formula & space group & functional & result \\
\hline
ScInS2 & R-3m & r²SCAN & G 30 GPa; Young's modulus 75 GPa \\
Gd3MoO7 & Pnma & r²SCAN+U & elastic constant C44 57.6 GPa; elastic constant C55 59.7 GPa; elastic constant C66 99.9 GPa \\